At the PBEsol+DMFT level, TiAuAlGa [Pmmm] shows a coefficient of the T-linear term in the electronic heat capacity of 5.692 mJ/(mol K²).
At the PBEsol+DMFT level, cubic PdRuYLa [F-43m] shows a coefficient of the T-linear term in the electronic heat capacity of 6.524 mJ/(mol K²).
At the PBEsol+DMFT level, tetragonal Ru4TiY3 [P4/mmm] shows a coefficient of the T-linear term in the electronic heat capacity of 12.728 mJ/(mol K²).
According to PBEsol+DMFT, orthorhombic Nb4CN3 [Pmm2] has a coefficient of the T-linear term in the electronic heat capacity of 8.880 mJ/(mol K²).
According to PBEsol+DMFT, tetragonal Sn3FeCa [I4mm] has a coefficient of the T-linear term in the electronic heat capacity of 19.875 mJ/(mol K²).
According to PBEsol+DMFT, LaRhNiSnSb [P4/nmm] (-2% biaxial strain in the (100) plane) has a coefficient of the T-linear term in the electronic heat capacity of 8.055 mJ/(mol K²).
At the PBEsol+DMFT level, monoclinic Fe2Pb2NaN3 [C2/c] shows a coefficient of the T-linear term in the electronic heat capacity of 13.712 mJ/(mol K²).
According to PBEsol+DMFT, tetragonal Zn3FeLu4 [P4/mmm] has a coefficient of the T-linear term in the electronic heat capacity of 16.352 mJ/(mol K²).
According to PBEsol+DMFT, hexagonal AlTi4N2S [P-6m2] has a coefficient of the T-linear term in the electronic heat capacity of 13.464 mJ/(mol K²).
At the PBEsol+DMFT level, VWBC [Pmn21] (1 + 1 superlattice) shows a coefficient of the T-linear term in the electronic heat capacity of 2.836 mJ/(mol K²).
According to PBEsol+DMFT, Ti2AuAl [I4/mmm] (on the lattice of Hf2AuAl) has a coefficient of the T-linear term in the electronic heat capacity of 21.848 mJ/(mol K²).
According to PBEsol+DMFT, Hf2Zr3NbN6 [P-6m2] has a coefficient of the T-linear term in the electronic heat capacity of 11.70 mJ/(mol K²).
According to PBEsol+DMFT, orthorhombic ordered Ba0.5Sr0.5FeRhP2 [C222] has a coefficient of the T-linear term in the electronic heat capacity of 6.055 mJ/(mol K²).
At the PBEsol+DMFT level, orthorhombic Ni2RuCo [Pmm2] (P4mm-type ordering) shows a coefficient of the T-linear term in the electronic heat capacity of 25.632 mJ/(mol K²).
At the PBEsol+DMFT level, orthorhombic SnIn2Ni5 [Cmmm] shows a coefficient of the T-linear term in the electronic heat capacity of 13.984 mJ/(mol K²).
At the PBEsol+DMFT level, tetragonal Au2Nb2Ta3Hf [I4mm] shows a coefficient of the T-linear term in the electronic heat capacity of 16.544 mJ/(mol K²).
According to PBEsol+DMFT, the half-Heusler NiErSb(110) surface (6.6 Å thick film) has a coefficient of the T-linear term in the electronic heat capacity of 1.659 mJ/(mol K²).
According to PBEsol+DMFT, rhombohedral nickel monotelluride (NiTe) [R-3m] (+2% strain applied along the [1-100] axis) has a coefficient of the T-linear term in the electronic heat capacity of 3.996 mJ/(mol K²).
According to PBEsol+DMFT, orthorhombic Pd2Nb [Immm] (+2% strain applied along the [100] axis) has a coefficient of the T-linear term in the electronic heat capacity of 4.422 mJ/(mol K²).
At the PBEsol+DMFT level, tetragonal PdPt2Ir [P4/mmm] (cell parameters taken from CoPt2Pd) shows a coefficient of the T-linear term in the electronic heat capacity of 16.548 mJ/(mol K²).
At the PBEsol+DMFT level, Rh2Al2Si [P-3m1] shows a coefficient of the T-linear term in the electronic heat capacity of 4.530 mJ/(mol K²).
According to PBEsol+DMFT, trigonal V6CN2 [P312] (cell parameters taken from Ta6CN2) has a coefficient of the T-linear term in the electronic heat capacity of 21.672 mJ/(mol K²).
According to PBEsol+DMFT, tetragonal Mn2CoFe3 [P4/mmm] has a coefficient of the T-linear term in the electronic heat capacity of 43.038 mJ/(mol K²).
At the PBEsol+DMFT level, Nb2AsP [R3m] (on the lattice of Hf2AsP) shows a coefficient of the T-linear term in the electronic heat capacity of 9.676 mJ/(mol K²).
At the PBEsol+DMFT level, orthorhombic Rh3AsP [I212121] ((100) in-plane biaxial strain of +2.4%) shows a coefficient of the T-linear term in the electronic heat capacity of 5.875 mJ/(mol K²).
At the PBEsol+DMFT level, orthorhombic Ni5Ru3 [Cmmm] (cell parameters taken from Fe3Ni5) shows a coefficient of the T-linear term in the electronic heat capacity of 38.120 mJ/(mol K²).
At the PBEsol+DMFT level, tetragonal Ni2SrP2 [I4/mmm] shows a coefficient of the T-linear term in the electronic heat capacity of 8.050 mJ/(mol K²).
At the PBEsol+DMFT level, MoRu3Co2 [P-6m2] shows a coefficient of the T-linear term in the electronic heat capacity of 37.644 mJ/(mol K²).
At the PBEsol+DMFT level, trigonal Sn4VS4Se6 [P3m1] shows a coefficient of the T-linear term in the electronic heat capacity of 80.85 mJ/(mol K²).
At the PBEsol+DMFT level, tetragonal Al2CoIr2ReTi2 [P-4m2] shows a coefficient of the T-linear term in the electronic heat capacity of 5.008 mJ/(mol K²).
According to PBEsol+DMFT, the trigonal RhIr2(0001) surface [P-3m1] (13.2 Å thick film) has a coefficient of the T-linear term in the electronic heat capacity of 11.241 mJ/(mol K²).
At the PBEsol+DMFT level, a (0001)-oriented film of Cu4Co (t_film ≈ 10 Å, surface ∥ parent {111}_cubic, outermost Cu → Ag) shows a coefficient of the T-linear term in the electronic heat capacity of 40.075 mJ/(mol K²).